First-principles data

[PET-MAD-S 1.6 (machine-learned potential)] NaAgCdSiS2Se2 [No. 1]: conventional cell volume = 196.5 Å³, number of atoms in the cell = 8, volume per atom = 24.56 Å³
[r2SCAN] Cu2GeTe3 [No. 62]: unit cell volume (24 atoms) = 666.0 Å³
[MACE-MPA-0 (machine-learned potential)] BaLaTe2 [No. 123]: volume of the unit cell (4 atoms) = 153.4 Å³
[PBEsol] CaWS4 [P2/c]: unit cell volume = 254.8 Å³, number of atoms in the cell = 12, volume per atom = 21.23 Å³